Simulation summary

With r2SCAN+U, we obtain for Mn₄O₅(OH)₃ [P-1] a cell volume V of 258.3 Å³ and a number of atoms in the cell of 30.
Calculations on vanadium hydride (V₂H) [C222] with SOGGA yield a cell volume V of 56.76 Å³, a number of atoms in the cell of 6 and a volume per atom of 9.460 Å³.
Calculations on magnesium lead selenide (MgPbSe₂) [P-3m1] with PET-OMAD-S (machine-learned potential) yield a cell volume V of 97.82 Å³ and a number of formula units Z of 1.
With PBEsol, we obtain for Sr3Al2As4 [C2/c] a cell volume V of 950.6 Å³ and a number of atoms in the cell of 36.
Calculations on AlB₃Sb₄ [Cm] with r²SCAN yield a unit cell volume (16 atoms) of 332.4 Å³.
With PET-OMat-S (machine-learned potential), we obtain for In2Sc2Se3Te3 [Imm2] a unit cell volume of 592.0 Å³ and a number of formula units Z of 2.
With r2SCAN+SOC, we obtain for tantalum molybdenum tungsten boride (Ta₃MoW₂B₆) [C2] a unit cell volume of 257.9 Å³, a number of formula units Z of 2 and a volume per atom of 10.75 Å³.
Calculations on Ga₂SSe [P-6m2] with r2SCAN+D3(BJ) yield a cell volume V of 184.2 Å³ and a number of atoms in the cell of 8.
Calculations on Na3Sn2ClF6 [R-3c] with optB86b-vdW yield a unit cell volume (hexagonal axes) of 1224 Å³ and a number of atoms in the cell of 72.
With r2SCAN+D3(BJ)-ATM, we obtain for LuAlSi₂O₇ [C2] a cell volume of 235.5 Å³ and a number of formula units Z of 2.
Calculations on cesium lithium tin nitride (CsLiSnN₂) [P-4m2] with PET-OMat-S (machine-learned potential) yield a conventional cell volume (Z = 1) of 99.08 Å³ and a volume per atom of 19.82 Å³.
With LDA, we obtain for InAlPAs [P-4m2] a volume of the unit cell of 187.2 Å³, a number of formula units Z of 2 and a volume per atom of 23.40 Å³.
Calculations on PdSbTe [P213] with r²SCAN yield a unit cell volume (12 atoms) of 288.8 Å³.
Calculations on Pd₃Ni₃GeSi₂ [P-6] with SevenNet-l3i5 (machine-learned potential) yield a cell volume V of 118.0 Å³ and a number of formula units Z of 1.
Calculations on tin zinc telluride (Sn₂ZnTe₃) [P-3m1] with PBEsol yield a volume of the unit cell (Z = 1) of 168.4 Å³.
Calculations on Sr2PdAl [R3m] with r²SCAN yield a cell volume (hexagonal axes) of 414.7 Å³ and a number of formula units Z of 3.
With MACE-MPA-0 (machine-learned potential), we obtain for CsVAs₂S₇ [C2] (remark: doubtful: it relaxed to a cell whose proportions differ from the given one's by over 8%) a unit cell volume (Z = 2) of 625.3 Å³.
With MACE-MPA-0 (machine-learned potential), we obtain for MgLaLuSiO₆ [R3] a volume of the unit cell (hexagonal axes, Z = 3) of 329.1 Å³ and a volume per atom of 10.97 Å³.
Calculations on PbGe₅Si₁₀ [P1] with PET-MAD-S 1.6 (machine-learned potential) yield a unit-cell volume (16 atoms) of 351.9 Å³ and a volume per atom of 22.00 Å³.
With HSE06, we obtain for Hf₃ZrC₂N₂ [P4mm] a unit cell volume (8 atoms) of 96.96 Å³.
Calculations on NiAl4 [R-3m] with r²SCAN yield a volume of the conventional unit cell (hexagonal axes) of 217.1 Å³ and a number of atoms in the cell of 15.
With MACE-MPA-0 (machine-learned potential), we obtain for mercury cadmium zinc telluride (HgCd₃Zn₄Te₈) [R3m] a unit cell volume (hexagonal axes) of 1596 Å³, a number of formula units Z of 3 and a volume per atom of 33.25 Å³.
Calculations on GaAlNP [P3m1] with PBEsol yield a volume of the conventional unit cell of 60.12 Å³, a number of formula units Z of 1 and a volume per atom of 15.03 Å³.
With r2SCAN+rVV10, we obtain for KNdSiS₄ [P2₁] a unit cell volume (Z = 2) of 349.6 Å³.
With PBE0-1/3, we obtain for gold gallium sulfide (AuGaS₂) [I-42d] a unit cell volume (Z = 4) of 336.4 Å³.
Calculations on Li2Be2CS [P4mm] with PBE yield a conventional cell volume (Z = 1) of 61.91 Å³.
With r²SCAN, we obtain for Nb₁₀Cr intermetallic [C2/m] a unit-cell volume of 383.2 Å³ and a number of atoms in the cell of 22.
Calculations on PbGe10C3 [Imm2] with r²SCAN yield a unit cell volume (28 atoms) of 550.8 Å³ and a volume per atom of 19.67 Å³.
Calculations on lead tin cadmium telluride (Pb₃Sn₂CdTe₆) [C2/m] with PBEsol yield a unit cell volume of 751.3 Å³, a number of formula units Z of 2 and a volume per atom of 31.31 Å³.
Calculations on BaCS3 [R3m] with r2SCAN+rVV10 yield a volume of the unit cell (hexagonal axes, 15 atoms) of 341.2 Å³ and a volume per atom of 22.75 Å³.
With r2SCAN+rVV10, we obtain for Ti₂SiS₅ [P-1] a unit cell volume of 312.5 Å³ and a number of formula units Z of 2.
With LDA, we obtain for copper sulfide (CuS) [P4₂/mmc] a unit cell volume of 68.32 Å³, a number of formula units Z of 2 and a volume per atom of 17.08 Å³.